compound  symmetry  system  method  result
Zr3Nb2NiBi3  P63/mcm  -  a learned potential, quasi-harmonic to first order, at constant pressure, on a structure that the potential relaxed and DFT didn't  MLIP-predicted specific heat at constant pressure at 300 K 219.6 J/(mol K)
Li2PtSb  F-43m  element: Sb  PBEsol, harmonic  ω_upper/ω_lower for the first phonon band gap (PBEsol, 1 if none) 1.25; PBEsol zero-point energy 39.6 meV/atom; PBEsol vibrational entropy S_vib at 298 K 127.2 J/(mol K); isochoric heat capacity at T = 298 K from harmonic lattice dynamics (DFT-PBEsol) 89.2 J/(mol K); mean vibration frequency ⟨ω⟩ of antimony atoms with the PBEsol functional 129 cm^-1; DFT-PBEsol per-axis ⟨u²⟩^(1/2) of Sb at T = 298 K 0.099 Å
Zn2PN3  Cmc21  -  r2SCAN, harmonic  band-edge frequency ratio f_upper/f_lower of the first phononic bandgap calculated with r2SCAN (1 if no gap exists) 1.12; r2SCAN ZPE 86.9 meV/atom; phonon entropy at 298 K calculated with r2SCAN 94.2 J/(mol K)
Ga4NAs3  P-43m  -  PBEsol  min. optical phonon freq. at Γ (imag. as negative) 84.34 cm^-1; average linear thermal expansion coefficient at 300 K 6.482 ppm/°C; Grüneisen coefficient at a temperature of 300 K 0.845; C_p(300 K) 181.52 J/(mol K); entropy at 298.15 K 244.00 J/(mol K)